| Formula | Space group | Method | Remark | Result |
|---|---|---|---|---|
| VRb2CsTe4 | Cmc21, no. 36 | r2SCAN+rVV10 | - | net magnetic moment 0.00 μB/formula unit |
| Y4MgGa12 | Im-3m | r2SCAN+rVV10 | - | magnetic moment per formula unit 0.00 μB |
| Ge5TeSe4 | R3m, no. 160 | r2SCAN+rVV10 | - | magnetic moment 0.00 μB/formula unit |
| Rh2MnTa | I4/mmm, no. 139 | r2SCAN | - | total spin moment per formula unit 0.00 μB |
| Ta3Mn5Co3Zn | P3m1 | PBEsol | another spin order may be lower | magnetic moment 1.16 μB per formula unit |
| Rb3NO2I2 | P1, no. 1 | r2SCAN+rVV10 | - | total spin moment 0.00 μB per formula unit |
| Fe3Se4 | C2/m, no. 12 | PBEsol | other calculations of this phase find no net moment | magnetic moment per formula unit 3.44 μB |
| Zr8ZnN4 | I4/m, no. 87 | r2SCAN | - | total magnetic moment per formula unit 0.00 Bohr magnetons |
| Co7Pt3 | C2/m | r2SCAN | - | magnetic moment 15.03 μB/formula unit |
| In12Tl2Mg5Si5As4P20 | I-4, no. 82 | r2SCAN | - | total magnetic moment 0.00 μB per formula unit |
| VMoSe4 | P-6m2, no. 187 | vdW-DF-cx | - | magnetic moment per formula unit 0.90 μB |
| β-SrCN2 | R-3m | r2SCAN | - | total magnetic moment 0.00 μB per formula unit |
| PdIr2Fe | R-3m, no. 166 | PBEsol | - | magnetic moment 2.19 μB per formula unit |
| AuAgNa2O2 | Fmmm, no. 69 | HSEsol | - | magnetic moment 0.00 μB/formula unit |
| PH4F | F-43m, no. 216 | r2SCAN+rVV10 | - | total spin moment per formula unit 0.00 μB |
| MoWSe2S2 | P-6m2, no. 187 | r2SCAN+rVV10 | - | magnetic moment 0.00 μB/formula unit |